Calculations on monoclinic PdIrB (P2_1/m) with r2SCAN meta-GGA yield an elastic constant C44 of 9.1 GPa, an elastic constant C55 of 54.6 GPa, an elastic constant C66 of 168 GPa, an elastic constant C15 of 10.9 GPa, an elastic constant C25 of 51.1 GPa and an elastic constant C35 of -39.2 GPa.
With r²SCAN+rVV10, we obtain for C10H8BrN3O2 (P-1) an elastic constant C11 of 18.4 GPa, an elastic constant C12 of 1.9 GPa, an elastic constant C13 of 10.4 GPa, an elastic constant C22 of 50.7 GPa, an elastic constant C23 of 5.3 GPa and an elastic constant C33 of 21.2 GPa.